Simulation summary

We ran r2SCAN+U on NiCr2O4 (Ima2) and found that its net magnetization is 0.00 μ_B/atom. In the lab, NiCr2O4 (phase not stated) shows a saturation moment per atom of 0.043 μB (4.2 K, at 7400 Oe, saturation magnetisation).

We ran r2SCAN+rVV10 on Al5Sb3Te3 (Pmm2) and found that its ω_max is 367 cm^-1, its ωLO,max at Γ is 365 cm^-1, its average phonon frequency ⟨ω⟩ is 187 cm^-1, its Debye temp. (from avg. phonon frequency) is 358 K, its max. phononic bandgap width is 87 cm^-1 and its zero-point energy is 34.7 meV atom⁻¹.

When electrons in ordered Cd₀.₅Zn₀.₅SnAs₂ (I-4, No. 82) is calculated with HSE06 + SOC, the (S²σ/τ)_max at room temperature is 0.69 ×10¹⁰ W/(m K² s), the (S²σ/τ)_max at T = 600 K is 1.9 ×10¹⁰ W/(m K² s) and the (S²σ/τ)_max at T = 900 K is 5.1 ×10¹⁰ W/(m K² s).

When CrMoSi₃C₅ (R3m, No. 160) is calculated with PBEsol, the enthalpy of formation is 0.17 eV per atom.

When Ti_Ta in M-type holmium tantalate is calculated with r2SCAN with HSE06 band edges, the number of unpaired electrons (q = +1) is 0.00, the number of unpaired electrons (q = 0) is 1, the number of unpaired electrons (q = -1) is 0.00 and the number of unpaired electrons (q = -2) is 1.

We ran r2SCAN+rVV10 on Ba₂GeSe (Cmcm, No. 63) and found that its real part of the dielectric constant at a wavelength of 633 nm is 7.6 and its ε2 at 633 nm is 4.9.

We ran r2SCAN+rVV10 with HSE06 band edges on C15 ZrW₂(110) deposited on SiC(110) [F-43m] (remark: this method failed a lab check: a barrier's change between two metals on one substrate) and found that its Schottky barrier to the conduction band is 0.22 eV and its Schottky barrier to the valence band is 2.01 eV.

When Sr₂Ir₃Al₉ (Cmcm, No. 63) is calculated with r²SCAN, the wavelength of the dip in R(λ) is 610 nm and the R_min at the reflectivity dip is 40 %.

We ran r²SCAN on Vac_O (q = 0) in BaNb₄O₆ (P4/mmm, No. 123) (site 1c at 0.5 0.5 0, O-rich) and found that its formation energy before relaxation is 5.72 eV and its total moment difference (final − initial) is 0.0 μ_B.

When Tm₅S₇ (C2/m, No. 12) is calculated with r²SCAN, the mean net atomic charge of Tm from Bader analysis is 1.93 e and the mean net atomic charge of S from Bader analysis is -1.38 e.

When cubic SrTl(110) on cubic TiNiSn(110) is calculated with r2SCAN+rVV10 (remark: this method failed a lab check: work of separation), the ideal work of separation (W_sep) is 2.20 J m⁻².

When Fe₄CoNi₃ (P4/mmm, No. 123) is calculated with PET-OMat-S (machine-learned potential), the enthalpy of formation is -0.03 eV per atom.

When Ni₁₂ZnSi₃ (P4/mmm, No. 123) is calculated with r²SCAN, the nearest-neighbour Ni–Si distance is 2.41 Å, the NN Ni–Ni separation is 2.44 Å and the nearest-neighbour Ni–Zn distance is 2.46 Å.

When Sr₂Al₂TiGeO₆(BO₃)₂ (P-3, No. 147) is calculated with r²SCAN, the modulus of elasticity in shear is 52 GPa and the Young's modulus E is 136 GPa.

We ran r2SCAN + SOC on K₂NiAs₂ (Cmcm, No. 63) (remark: The undoped crystal's own electrons and holes change the coefficient by 10 μV/K or more up to 10¹⁸ per cm³ at 300 K, up to 10²⁰ at 600 K and up to 10²⁰ at 900 K, and the second set's often at heavier doping and lower temperature too. Those values, of which some even have their sign reversed, hang on the gap, and on giving electrons and holes the same relaxation time. r2SCAN usually makes a gap too narrow. HSE06 gives these bands a gap of 1.41 eV) and found that its intrinsic electrical conductivity in the c direction divided by the relaxation time at room temperature is 0.014 ×10¹⁸ per Ω m s, its intrinsic electrical conductivity in the c direction divided by the relaxation time at 600 K is 0.86 ×10¹⁸ per Ω m s and its intrinsic electrical conductivity in the c direction divided by the relaxation time at 900 K is 3.9 ×10¹⁸ per Ω m s.

We ran RPA+ on r2SCAN's orbitals on La interstitial migration in β-silicon nitride (triply positive) (remark: this method missed its lab check) and found that its migration energy barrier in the [0 0 1] direction is 0.37 eV.